{"formula": "a-Al0.6Zr0.26Mg0.14O1.56", "xc": "r2SCAN+rVV10", "remark": "a learned potential made the glass", "minimum thermal conductivity at 300 K (Cahill-Pohl model) [W m⁻¹ K⁻¹]": 1.3, "glass-limit thermal conductivity from Cahill's formula for T ≫ Θ_D [W m⁻¹ K⁻¹]": 1.6, "longitudinal elastic wave speed [km s⁻¹]": 7.00, "shear sound velocity [km s⁻¹]": 3.80}